First-principles data

* ZrSe2 on HfSe2: r2SCAN+rVV10 binding energy 13.79 meV/Å², spacing 3.423 Å, interface dipole 0.032 eV
* LaNi2Ga2 in I4/mmm: r²SCAN lowest optical phonon at the zone centre (negative if imaginary) 56.64 cm⁻¹
* In2S2Se in #166: rev-vdW-DF2 lowest optical phonon at the zone centre (negative if imaginary) -53.55 cm⁻¹
* Rh2CoRuAl4 in #166: PET-OMat-S (machine-learned potential) volume 13 Å³ per atom
* CaRhN in #123: r²SCAN resistivity times mean free path, ρλ (in the basal plane) 50.21 10⁻¹⁶ Ω m², resistivity times mean free path, ρλ (along c) 4.263 10⁻¹⁶ Ω m²
* Ta4GaSiB4 in #13: r²SCAN volume 12 Å³ per atom
* R3m ZrCl2(0001) on Fd-3m Ge(100), fit 2: r2SCAN+rVV10 work of separation 0.245 J/m², shortest distance across 3.42 Å, interface dipole -0.340 eV
* Fd-3m Si(110) on F-43m BeTe(110): r2SCAN+rVV10 (remark: this method missed its lab check) conduction offset (film less substrate) -1.08 eV
* YNiGe3 in Cmmm: r2SCAN0 volume 18 Å³ per atom
* LiScO2 in #141, substitutional Mg on the Li site, at the allowed chemical potentials that minimize its formation energy: r2SCAN with HSE06 band edges (remark: further charges may be stable) formation energy with Fermi level in mid gap -1.45 eV
* Hf3TiN4 in #25: HSE03+SOC calculated band gap 0.0 eV
* YGe2 in #11: GGA-PBEsol (remark: doubtful) density of states within about 0.4 eV of the Fermi level 0.417 states/eV per atom
* Cs2RbCrF6 in Fm-3m: DD-RSH-CAM largest spin moment on one atom 2.655 μB
* Ti10PdSb5 in #97: r²SCAN formation energy -0.6 eV per atom
* ZrPd6In5 in #71: r²SCAN calculated band gap 0.0 eV
* Y3VPt12 in P4/mmm: r²SCAN calculated band gap with spin-orbit coupling 0.00 eV
* CuZn2F8 in #12: r²SCAN resistivity times mean free path along worst axis 643 ×10⁻¹⁶ Ω m², spin polarisation of current 100 %
* SrAu2P4 in #70, holes: HSE06 + SOC Seebeck coefficient at 300 K (doping 1e+18 per cm³) 518 μV/K, Seebeck coefficient at 300 K (doping 1e+19 per cm³) 320 μV/K, Seebeck coefficient at 300 K (doping 1e+20 per cm³) 126 μV/K, Seebeck coefficient at 300 K (doping 1e+21 per cm³) 18 μV/K
* Zn3MnSe4 in #215: r²SCAN rms displacement along one axis at 0 K (Zn) 0.049 Å, rms displacement along one axis at 0 K (Mn) 0.050 Å, rms displacement along one axis at 0 K (Se) 0.043 Å
* CaIn6Ga2 in #12: r²SCAN colour CIELAB (L*) 93, colour CIELAB (a*) 0.00, colour CIELAB (b*) 1, colour CIELAB (C*) 1
* Rh3Sn4(11-20) surface in #166, 10.2 Å thick film: GGA-PBEsol density of states within about 0.2 eV of the Fermi level 0.573 states/eV per atom
* NaSrP in #189: r2SCAN+rVV10 shear modulus 32.5 GPa, Young's modulus 77.6 GPa, Poisson ratio 0.19, density 3.13 g/cm³, hydrostatic bulk modulus 42.2 GPa, universal anisotropy index 0.06
* Ti3Ga on top of AlGaN2 (000-1): r²SCAN interface energy -1.23 J/m²
* YCo5P3 in #63: r²SCAN states at the Fermi level per eV per atom of its element (Y 4d) 0.29, states at the Fermi level per eV per atom of its element (Co 3d) 0.51, states at the Fermi level per eV per atom of its element (P 3p) 0.15